Crystal	Space group	Method	Result
Mg₂CdPAs	P3m1, no. 156	PBE	unit-cell volume (5 atoms) 106.1 Å³
Cd₂MgZnTe₄	Aem2, no. 39	PET-OMat-S (machine-learned potential)	unit-cell volume 1091 Å³; number of formula units Z 4
Cd₄HgTe₅	R3m, no. 160	HSE06	unit-cell volume (hexagonal axes) 1060 Å³; number of formula units Z 3
CoVWN₄	Pmma, no. 51	r2SCAN	unit-cell volume 136.1 Å³; number of formula units Z 2; volume per atom 9.720 Å³
YFeScCrN₄	Cmmm, no. 65	r2SCAN	unit-cell volume (Z = 4) 345.0 Å³
Hf₂Ta₃Al₆	Cmmm, no. 65	PET-OMAD-S (machine-learned potential)	unit-cell volume (Z = 2) 372.2 Å³
Na₃BeH₅	I4/mcm, no. 140	r²SCAN+rVV10	unit-cell volume 389.2 Å³; number of formula units Z 4; volume per atom 10.81 Å³
Pd₉CdIn₂	P-3m1, no. 164	r²SCAN+rVV10	unit-cell volume 188.6 Å³; number of atoms in the cell 12